Computed values

Task: estimate the vdW-DF2 result for ScInS2 [R3m] (at 2 GPa).
Answer: calculated band gap E_g 0.55 eV